First-principles data

K3O4Rh (space group P-1)
functional: r2SCAN
cell volume (16 atoms): 272.0 Å³

K2NaGaAs2 (space group Ibam)
functional: r²SCAN+rVV10
cell volume (Z = 4): 642.7 Å³
volume per atom: 26.78 Å³

CaTiSnO5 (space group C2/c)
functional: rigid-ion Morse (force field)
cell volume: 430.1 Å³
number of atoms in the cell: 32

Hf3Mn2Si4 (space group C2/m)
functional: PBEsol
cell volume: 268.9 Å³
number of formula units Z: 2

BaRhZnIn (space group R3m)
functional: r2SCAN
cell volume (hexagonal axes): 314.3 Å³
number of atoms in the cell: 12

HfMgO6Sc2 (space group R-3)
functional: BLYP
cell volume (hexagonal axes): 382.9 Å³
number of atoms in the cell: 30

Hf3LiS6 (space group P-3m1)
functional: r²SCAN+rVV10
cell volume (Z = 1): 201.9 Å³

HgMg2PbTe4 (space group C2/m)
functional: r2SCAN
cell volume: 464.9 Å³
number of formula units Z: 2

Ag8Pd3 (space group C2/m)
functional: EAM (force field)
cell volume (Z = 2): 358.0 Å³
volume per atom: 16.27 Å³

SnO2 (space group P3221)
functional: LDA
cell volume: 128.2 Å³
number of atoms in the cell: 9
volume per atom: 14.25 Å³

KNa2Ge3S6 (space group P-1)
functional: HSEsol
cell volume: 621.8 Å³
number of formula units Z: 2
volume per atom: 25.91 Å³

Cl6ReTl (space group C2/c)
functional: r²SCAN+rVV10
cell volume (Z = 4): 785.9 Å³

CsAsF4 (space group C2)
functional: PBEsol
cell volume (12 atoms): 255.7 Å³

HfSnTe4 (space group P3m1)
functional: rVV10
cell volume: 198.3 Å³
number of atoms in the cell: 6

Rb3NaAu2Sb2 (space group Pm)
functional: HSE06
cell volume: 284.6 Å³
number of formula units Z: 1

Al2Mo3N2Nb (space group P3m1)
functional: PET-MAD-S 1.6 (machine-learned potential)
cell volume (Z = 1): 103.3 Å³
volume per atom: 12.92 Å³